DFT results

r²SCAN predicts that Zr4N3 (space group C2/m) has a mean Bader charge (Zr) of 1.43 e and a mean Bader charge (N) of -1.91 e. r²SCAN gives rhombohedral HgP (space group R-3m) a calculated band gap of 0.41 eV. HISS gives In2SbTe (space group P4/mmm) a volume of 28.4 Å³ per atom. PBE0 gives Liᵢ-Lu_Hf in baddeleyite-type HfO₂ (remark: some electrons of Lu_Hf–Li_i(-1) may be the host's own; some electrons of Lu_Hf–Li_i(-2) may be the host's own) a transition level above valence band (-1/-2) of 6.00 eV.